First-principles data

InB2 in P6/mmm / PET-OMAD-S (machine-learned potential) / cell volume V (Z = 1): 36.53 Å³